Simulation summary

Formula  Space group  Theory  Result
SrPt4As6 (strontium platinum arsenide)  C2/c  r²SCAN  field gradient Vzz (Sr) -3.29 ×10²¹ V/m²; field gradient's asymmetry (Sr) 0.42; quadrupole coupling size (Sr) 24.2 MHz; highest NQR line (Sr) 3.98 MHz
C6H16GaNO  P21  r²SCAN+rVV10  field gradient Vzz (N) -6.06 ×10²¹ V/m²; field gradient's asymmetry (N) 0.61; quadrupole coupling size (N) 3.00 MHz; highest NQR line (N) 2.70 MHz; field gradient Vzz (Ga) -15.7 ×10²¹ V/m²; field gradient's asymmetry (Ga) 0.86
BaSi2O2N2  Pbcn  r²SCAN  field gradient Vzz (O) 3.01 ×10²¹ V/m²; field gradient's asymmetry (O) 0.40; quadrupole coupling size (O) 1.86 MHz; highest NQR line (O) 0.543 MHz; field gradient Vzz (N) -3.62 ×10²¹ V/m²; field gradient's asymmetry (N) 0.07
Cd2Rb2Po2S  C2/m  r²SCAN+rVV10  field gradient Vzz (Po) -32.6 ×10²¹ V/m²; field gradient's asymmetry (Po) 0.30; field gradient Vzz (S) 13.3 ×10²¹ V/m²; field gradient's asymmetry (S) 0.04; quadrupole coupling size (S) 22.3 MHz; highest NQR line (S) 11.2 MHz
YPd2Ga2 intermetallic  I4/mmm  r²SCAN  field gradient Vzz (Ga) 0.41 ×10²¹ V/m²; field gradient's asymmetry (Ga) 0.00; quadrupole coupling size (Ga) 1.68 MHz; highest NQR line (Ga) 0.841 MHz
Na10EuSn12 intermetallic  I-43m  r²SCAN  field gradient Vzz (Eu) 0.00 ×10²¹ V/m²; field gradient Vzz (Sn) -9.76 ×10²¹ V/m²; field gradient's asymmetry (Sn) 0.65
Cs2(C6HO4Cl2)2(C6H2O4Cl2)·6H2O  P-1  r²SCAN+rVV10  field gradient Vzz (Cs) -5.47 ×10²¹ V/m²; field gradient's asymmetry (Cs) 0.87; quadrupole coupling size (Cs) 0.453 MHz; highest NQR line (Cs) 0.089 MHz
Sc3FeGa5 intermetallic  Amm2  r²SCAN  field gradient Vzz (Fe) -2.89 ×10²¹ V/m²; field gradient's asymmetry (Fe) 0.70
RbCuThTe3 (rubidium copper thorium telluride)  Cmcm  r²SCAN+rVV10  field gradient Vzz (Rb) -0.84 ×10²¹ V/m²; field gradient's asymmetry (Rb) 0.43; quadrupole coupling size (Rb) 2.70 MHz; highest NQR line (Rb) 1.39 MHz; field gradient Vzz (Cu) -0.27 ×10²¹ V/m²; field gradient's asymmetry (Cu) 0.44
Cs2SbF5  Cmcm  r²SCAN  field gradient Vzz (Sb) -30.1 ×10²¹ V/m²; field gradient's asymmetry (Sb) 0.08; quadrupole coupling size (Sb) 395 MHz; highest NQR line (Sb) 118 MHz
La2MgIn intermetallic  Pmmm  r²SCAN  field gradient Vzz (La) -9.84 ×10²¹ V/m²; field gradient's asymmetry (La) 0.52; quadrupole coupling size (La) 49.0 MHz; highest NQR line (La) 10.2 MHz; field gradient Vzz (Mg) 0.73 ×10²¹ V/m²; field gradient's asymmetry (Mg) 0.10
Y3NbPd12 intermetallic  P4/mmm  r²SCAN  field gradient Vzz (Nb) -2.27 ×10²¹ V/m²; field gradient's asymmetry (Nb) 0.00; quadrupole coupling size (Nb) 17.6 MHz; highest NQR line (Nb) 2.93 MHz
TaSeBr  C2/m  r²SCAN+rVV10  field gradient Vzz (Br) 11.0 ×10²¹ V/m²; field gradient's asymmetry (Br) 0.54; quadrupole coupling size (Br) 81.8 MHz; highest NQR line (Br) 42.9 MHz
PrPtSn  P-62m  r²SCAN  field gradient Vzz (Sn) 8.26 ×10²¹ V/m²; field gradient's asymmetry (Sn) 0.21
Zr4PN2  Cmcm  r²SCAN  field gradient Vzz (P) -3.56 ×10²¹ V/m²; field gradient's asymmetry (P) 0.81; field gradient Vzz (N) -1.26 ×10²¹ V/m²; field gradient's asymmetry (N) 0.88; quadrupole coupling size (N) 0.621 MHz; highest NQR line (N) 0.603 MHz
Cu3Au3Zn2 intermetallic  Immm  r²SCAN  field gradient Vzz (Zn) -1.95 ×10²¹ V/m²; field gradient's asymmetry (Zn) 0.12; quadrupole coupling size (Zn) 5.75 MHz; highest NQR line (Zn) 1.72 MHz
Ac3Ni2ScO9  P-3m1  r²SCAN+U  field gradient Vzz (Ni) 0.20 ×10²¹ V/m²; field gradient's asymmetry (Ni) 0.00; quadrupole coupling size (Ni) 0.775 MHz; highest NQR line (Ni) 0.387 MHz; field gradient Vzz (Sc) -0.46 ×10²¹ V/m²; field gradient's asymmetry (Sc) 0.00
La2Ru7B8 (lanthanum ruthenium boride)  P42/m  r²SCAN  field gradient Vzz (La) 20.7 ×10²¹ V/m²; field gradient's asymmetry (La) 0.25; quadrupole coupling size (La) 103 MHz; highest NQR line (La) 22.0 MHz
CuSn2 intermetallic  Pnma  r²SCAN  field gradient Vzz (Cu) -1.92 ×10²¹ V/m²; field gradient's asymmetry (Cu) 0.41; quadrupole coupling size (Cu) 10.2 MHz; highest NQR line (Cu) 5.26 MHz
YHfCu2 intermetallic  P4/mmm  r²SCAN  field gradient Vzz (Y) -6.54 ×10²¹ V/m²; field gradient's asymmetry (Y) 0.00; field gradient Vzz (Hf) 15.7 ×10²¹ V/m²; field gradient's asymmetry (Hf) 0.00; quadrupole coupling size (Hf) 1277 MHz; highest NQR line (Hf) 274 MHz
Ti4CNS2  P-3m1  r²SCAN  field gradient Vzz (S) 2.65 ×10²¹ V/m²; field gradient's asymmetry (S) 0.00; quadrupole coupling size (S) 4.45 MHz; highest NQR line (S) 2.23 MHz
Rh4Cu3Sb (rhodium copper antimonide)  I4/mmm  r²SCAN  field gradient Vzz (Rh) -1.87 ×10²¹ V/m²; field gradient's asymmetry (Rh) 0.70; field gradient Vzz (Sb) 1.89 ×10²¹ V/m²; field gradient's asymmetry (Sb) 0.00; quadrupole coupling size (Sb) 24.9 MHz; highest NQR line (Sb) 7.46 MHz
Sr2CeUO6  P21/c  r²SCAN+U  field gradient Vzz (Sr) -6.00 ×10²¹ V/m²; field gradient's asymmetry (Sr) 0.51; quadrupole coupling size (Sr) 44.3 MHz; highest NQR line (Sr) 7.22 MHz
La3Ba2Si3O12F  P63/m  r²SCAN  field gradient Vzz (Ba) -2.78 ×10²¹ V/m²; field gradient's asymmetry (Ba) 0.00; quadrupole coupling size (Ba) 15.9 MHz; highest NQR line (Ba) 7.94 MHz; field gradient Vzz (La) 9.11 ×10²¹ V/m²; field gradient's asymmetry (La) 0.62
TaW2Mo intermetallic  Immm  r²SCAN  field gradient Vzz (Ta) 4.26 ×10²¹ V/m²; field gradient's asymmetry (Ta) 0.61; quadrupole coupling size (Ta) 327 MHz; highest NQR line (Ta) 67.2 MHz; field gradient Vzz (W) -5.18 ×10²¹ V/m²; field gradient's asymmetry (W) 0.38
MgCaBaSbAs  Cmc21  r²SCAN+rVV10  field gradient Vzz (Sb) 6.90 ×10²¹ V/m²; field gradient's asymmetry (Sb) 0.97; quadrupole coupling size (Sb) 90.6 MHz; highest NQR line (Sb) 24.1 MHz; field gradient Vzz (As) 4.72 ×10²¹ V/m²; field gradient's asymmetry (As) 0.31
BaMgPdZn2  Imm2  r²SCAN  field gradient Vzz (Ba) 2.99 ×10²¹ V/m²; field gradient's asymmetry (Ba) 0.49; quadrupole coupling size (Ba) 17.1 MHz; highest NQR line (Ba) 8.87 MHz; field gradient Vzz (Mg) 0.47 ×10²¹ V/m²; field gradient's asymmetry (Mg) 0.97
VGaAl intermetallic  Cmmm  r²SCAN  field gradient Vzz (V) 1.46 ×10²¹ V/m²; field gradient's asymmetry (V) 0.10; quadrupole coupling size (V) 1.83 MHz; highest NQR line (V) 0.392 MHz; field gradient Vzz (Ga) -6.67 ×10²¹ V/m²; field gradient's asymmetry (Ga) 0.75
LaNb6Sn6 intermetallic  P6/mmm  r²SCAN  field gradient Vzz (La) -3.59 ×10²¹ V/m²; field gradient's asymmetry (La) 0.00; quadrupole coupling size (La) 17.9 MHz; highest NQR line (La) 3.83 MHz; field gradient Vzz (Nb) -10.2 ×10²¹ V/m²; field gradient's asymmetry (Nb) 0.96
Cr4ZnGaC2 (chromium zinc gallium carbide)  P-6m2  r²SCAN  field gradient Vzz (Zn) -10.0 ×10²¹ V/m²; field gradient's asymmetry (Zn) 0.00; quadrupole coupling size (Zn) 29.5 MHz; highest NQR line (Zn) 8.85 MHz; field gradient Vzz (Ga) -15.0 ×10²¹ V/m²; field gradient's asymmetry (Ga) 0.00
C7H5Br2NS  P21/c  r²SCAN+rVV10  field gradient Vzz (N) -6.53 ×10²¹ V/m²; field gradient's asymmetry (N) 0.46; quadrupole coupling size (N) 3.23 MHz; highest NQR line (N) 2.79 MHz; field gradient Vzz (S) -18.2 ×10²¹ V/m²; field gradient's asymmetry (S) 0.74
Ba2RhPd3As4 (barium rhodium palladium arsenide)  P-4m2  r²SCAN  field gradient Vzz (Ba) -1.72 ×10²¹ V/m²; field gradient's asymmetry (Ba) 0.32; quadrupole coupling size (Ba) 9.81 MHz; highest NQR line (Ba) 4.99 MHz; field gradient Vzz (Rh) 2.10 ×10²¹ V/m²; field gradient's asymmetry (Rh) 0.00